r²SCAN gives the point defect F_N in Zr₄RuN₂ (Cmcm) (sublattice concentration 1/8) a substitution energy of -0.37 eV. PBE0 predicts that Na4HgP2 (R-3m) has a calculated energy band gap of 2.25 eV. r²SCAN predicts that CrPdP (P-62m) has a magnetization of 0.87 T and a Fermi-level spin polarization of -4 %. AM05 predicts that Hf2Zr2CN3 (Pmmm) has an average volume per atom of 11.8 A^3/atom. r²SCAN predicts that YCuSe₂ (P2/m) has a B/G of 1.99, a longitudinal speed of sound of 4.22 km s⁻¹, a transverse speed of sound of 2.31 km s⁻¹, a Debye velocity of 2.58 km s⁻¹, a ΘD of 270 K and a glass limit of κ_lat of 0.61 W m⁻¹ K⁻¹. HSE06 gives SrCrFeP₂ (I-4m2) a calculated energy band gap of 0.00 eV. r²SCAN+rVV10 gives VS₃ (P2₁/m) a G of 25.3 GPa, a modulus of elasticity of 63.6 GPa, a Poisson ratio (ν) of 0.26, a crystallographic density Dx of 3.43 g cm⁻³, a bulk modulus of 38.6 GPa and an A^U of 3.7. r²SCAN predicts that alpha-LiGaO₂ (for T = 300 K) has a median group velocity of heat-carrying phonons along the direction of highest thermal conductivity of 3.5 km s⁻¹ and a median relaxation time τ of the heat carriers in the direction of maximum thermal conductivity of 3.2 ps. r²SCAN predicts that Ti₂TaPt₃ (Imma) has a G of 106 GPa, a modulus of elasticity of 275 GPa, a Poisson ratio (ν) of 0.30, a crystallographic density Dx of 15.3 g cm⁻³, a bulk modulus of 226 GPa and an A^U of 0.96. HSE06 predicts that RbInThCl₆ (P-31c) has a calculated min. direct gap of 4.19 eV, a calculated band gap including spin-orbit coupling of 4.18 eV and a calculated smallest direct gap including spin–orbit coupling (SOC) of 4.18 eV. HSE06 gives the neutral point defect V_Li (site 4 of 6) in Li₃TaO₄ (P2/c) (48-atom supercell, elemental reference states) (remark: doubtful: it includes the strain energy of another functional's geometry) a defect formation energy of 5.32 eV. r²SCAN predicts that Pt₂GaB₂ (R-3) has a crystallographic density Dx of 12.68 g cm⁻³, an E_hull (compound itself excluded from the hull) of 168 meV per atom, an atomization energy per atom of 5.52 eV/atom and an electronic density of states at the Fermi level N(EF) of 0.30 per eV per atom. r²SCAN+rVV10 predicts that MnNbTe5 (P21/m) has a D(EF) of 0.31 per eV per atom. r²SCAN with HSE06 band edges predicts that the point defect Ni_Al in BaAl₂O(BO₃)₂ (R32) (in the growth environment that most promotes this defect) has a formation energy in the -1 charge state with the Fermi level at the valence band maximum of 4.67 eV, a formation energy in the -2 charge state with the Fermi level at the valence band maximum of 10.97 eV and a formation energy in the -3 charge state with the Fermi level at the valence band maximum of 18.05 eV. HSE06 predicts that the point defect Hᵢ in ScTaO₄ (Pnc2) has an ε(+1/-1) − Ev of 4.70 eV and an Ec − ε(+1/-1) of 0.54 eV. PBEsol predicts that Rh₃Si (I4/mcm) has a frequency of the lowest Γ-point optical mode (negative values denote imaginary frequencies) of 70.98 1/cm, a phonon-limited in-plane resistivity ρab at 300 K of 52.89 μΩ cm, an e-ph resistivity at 300 K (I ∥ c) of 47.29 μΩ cm, an electron-phonon coupling constant λ of 0.432 and an electron mean free path at 300 K of 3.565 nm. r²SCAN gives Ba2Sr3Ga2 (C2/m) an average volume per atom of 43.2 A^3/atom. r²SCAN with spin–orbit coupling gives hole-type charge carriers in Na₂U₂SiO₈F₂ (I4₁/amd) a thermoelectric power at 900 K and a carrier density of 1e+18 cm⁻³ of 718 μV/K, a thermoelectric power at 900 K and a carrier density of 1e+19 cm⁻³ of 520 μV/K, a thermoelectric power at 900 K and a carrier density of 1e+20 cm⁻³ of 324 μV/K and a thermoelectric power at 900 K and a carrier density of 1e+21 cm⁻³ of 138 μV/K. HSE06 gives NbTiW4CN5 (Pm) an average volume per atom of 10.0 A^3/atom. r²SCAN predicts that a random alloy of Y0.967Ru0.033N (Fm-3m) has an average first-neighbour Y–N interatomic distance of 2.44 angstrom and an average first-neighbour Ru–N interatomic distance of 2.38 angstrom. r²SCAN predicts that ZrRhCu₄ (F-43m) has a CIELAB lightness L* of 81, a CIELAB a* of -5, a yellowness (b*) of 0.00 and a metric chroma C*ab of 5. HSE06 predicts that electrons in SmOBr (P4/nmm) has a thermoelectric power at 300 K and a carrier density of 1e+18 cm⁻³ of -444 μV/K, a thermoelectric power at 300 K and a carrier density of 1e+19 cm⁻³ of -250 μV/K, a thermoelectric power at 300 K and a carrier density of 1e+20 cm⁻³ of -91 μV/K and a thermoelectric power at 300 K and a carrier density of 1e+21 cm⁻³ of -89 μV/K. r²SCAN gives Tl3OsF8 (P63mc) a spacing between the uppermost valence band and the next one of like spin of 0.00 eV. PET-OMAD-S (machine-learned potential) gives chalcopyrite AgAlSe₂ (I-42d) (uniaxial [100] strain of +2%, laterally clamped) a strain energy of 2.176 meV per atom and a stress along the uniaxial loading direction (positive for tension) of 1.445 GPa.